DFT results

ordered In<sub>0.5</sub>Al<sub>0.5</sub>P (I-42d, No. 122), +3% equibiaxial strain in (001) by MS-PBEl -> V/N 23.9 Å3/atom
ScBi<sub>2</sub>SbS<sub>6</sub> (P1, No. 1), +2.4% [001] uniaxial strain by PET-OMAD-S (machine-learned potential) -> V/N 25.6 Å3/atom
CGa4Cl6O (R3m) by SevenNet-0+D3(BJ) (machine-learned potential) -> V/N 25.4 Å3/atom
NbPtGa (P63/mmc) by r²SCAN -> V/N 15.8 Å3/atom